{"compound": "MoIrCu4", "space_group": "F-43m", "method": "r²SCAN", "Poisson's ratio νH in the Hill approximation": 0.325, "isotropic aggregate VP [km s⁻¹]": 5.420, "polycrystalline shear wave velocity [km s⁻¹]": 2.762, "elastic Debye temperature θD [K]": 399.0}
{"compound": "Ti6InPb", "space_group": "Pm-3", "method": "GGA-PBEsol", "Poisson's ratio νH in the Hill approximation": 0.333, "isotropic aggregate VP [km s⁻¹]": 4.976, "polycrystalline shear wave velocity [km s⁻¹]": 2.492, "elastic Debye temperature θD [K]": 319.9}
{"compound": "barium fluorosilicate", "space_group": "Fm-3m, No. 225", "method": "vdW-DF-cx", "Poisson's ratio νH in the Hill approximation": 0.353}
{"compound": "Cu3BiS4", "space_group": "P-43m", "method": "HSE", "Poisson's ratio νH in the Hill approximation": 0.336, "isotropic aggregate VP [km s⁻¹]": 4.396, "polycrystalline shear wave velocity [km s⁻¹]": 2.184, "elastic Debye temperature θD [K]": 267.3}